{"compound": "MgAsSe2Br", "space_group": "C2/m", "method": "r2SCAN", "calculated direct gap E_g,dir [eV]": 1.473}
{"compound": "CaIn2O4", "space_group": "Pnma", "experimental value": "band gap = 3.2 eV (powder, approximate, RuO2-loaded photocatalyst)", "method": "HSE06", "calculated minimum direct energy gap [eV]": 3.53, "bandgap calculated with spin–orbit coupling (SOC) [eV]": 3.53}
{"compound": "LiTbSe2", "space_group": "R-3m", "system": "interstitial Tb", "method": "HSE06", "remark": "further charges may be stable; 4f levels left out", "(2+/3+) CTL above the VBM [eV]": 2.17, "(2+/3+) CTL below the CBM [eV]": 0.14, "(+/2+) CTL above the VBM [eV]": 2.24, "(+/2+) CTL below the CBM [eV]": 0.06, "(0/+) CTL above the VBM [eV]": 2.29, "donor ionization energy (0/+) [eV]": 0.02}
{"compound": "BeSiN2", "space_group": "P3m1", "system": "(11-20) surface", "method": "r2SCAN", "surface formation energy [J/m^2]": 1.73}